DFT results

Compound & Space group & System & Method & VBM depth below vacuum [eV] \\
\hline
(010) Zn$_2$InPN$_4$ surface & Pc, no. 7 & - & r2SCAN & 4.93 \\
(101) La$_3$CuO$_2$S$_3$ surface & Pnma, no. 62 & S termination above La and S, from the bulk band edges & HSE06 & 4.93 \\
(100) Mg$_{30}$CdZnO$_{32}$ surface & P4/mmm, no. 123 & Mg$_6$CdZnO$_8$ termination above Mg$_8$O$_8$, from the bulk band edges & HSE06 & 5.35 \\
(110) CuAl$_2$PN$_4$ surface & Pmn2$_1$, no. 31 & - & r2SCAN & 4.70 \\